| Compound | Symmetry | Functional | Remark | Magnetic moment per formula unit [μB] |
|---|---|---|---|---|
| IrCrO4 | No. 65 | r²SCAN | - | 1.39 |
| LiFeSiO4 | Pnma | HSE06 | - | 0.00 |
| BaSrTbTaO6 | No. 216 | HSE06 | another spin order may be lower | 6.0 |
| EuAgAl3 | I4mm | PBEsol+SOC | another spin order may be lower | 6.80 |
| Li5Ni3O8 | P2/m | r²SCAN | the magnetic order is undecided | 1.02 |
| PbTiO4 | No. 65 | HSE06 | - | 0.00 |
| Rh2PbTe | No. 187 | r²SCAN | - | 0.00 |
| Ce2CuAgO2S2 | No. 11 | r²SCAN | another spin order may be lower | 1.80 |
| Ba2NiGaF9 | P21 | r²SCAN | another spin order may be lower | 2.00 |
| Li3YN2 | No. 164 | r²SCAN | - | 0.00 |
| cubic SrMoO3 | - | r²SCAN | - | 0.00 |
| In3GaO6 | No. 148 | r²SCAN | - | 0.00 |
| MgPd6Sn | No. 123 | r2SCAN+rVV10 | - | 0.00 |
| W5Si3N | P63/mcm | r²SCAN | - | 0.00 |
| Ho2Te3 | No. 70 | r2SCAN+rVV10 | 4f moments left out | 0.00 |
| NiVO4 | No. 12 | r²SCAN | the magnetic order is undecided | 1.00 |
| CsRbSe | Pnma | r2SCAN+rVV10 | - | 0.00 |
| Ag2CdGeSe4 | No. 7 | r2SCAN+rVV10 | - | 0.00 |
| CdNiCl4 | No. 82 | PBE | another spin order may be lower | 2.00 |
| FeCo2Ni2 | No. 139 | r²SCAN | - | 8.04 |
| MgCd4S5 | I-4 | r2SCAN+rVV10 | - | 0.00 |
| Cu2B2SeS3 | C2 | r²SCAN | - | 0.00 |
| Ag3NbTe4 | P-43m | r2SCANh | - | 0.00 |
| HfTi2AlN | Cmcm | r²SCAN | - | 0.00 |